Q: What does r²SCAN+rVV10 give for Cs2Ag3Br5 (C2/m)?
A: The formation enthalpy is -1.08 eV per atom.

Task: estimate the r2SCAN meta-GGA result for InZn2Ba2 (No. 65).
Answer: formation enthalpy -0.31 eV per atom

Task: estimate the r2SCAN meta-GGA result for GaMg3Ca2 (No. 8).
Answer: formation enthalpy -0.19 eV per atom

Q: What does RPA@r²SCAN give for Al5Rh3Pt2 (No. 123)?
A: The formation enthalpy is -1.02 eV per atom.

Task: estimate the r²SCAN+rVV10 result for Mg2Zr3N5 (C2/m).
Answer: formation enthalpy -1.75 eV per atom

Q: What does DFT (PBEsol) give for FeHfAs (No. 189) (remark: not the ground state)?
A: The formation enthalpy is -0.75 eV per atom.

Q: What does DFT-LDA give for Nb2Se5 (No. 12) (remark: doubtful: it includes the strain energy of another functional's geometry)?
A: The formation enthalpy is -0.36 eV per atom.

Task: estimate the r2SCAN meta-GGA result for Au12Ag6Cu (No. 148).
Answer: formation enthalpy -0.03 eV per atom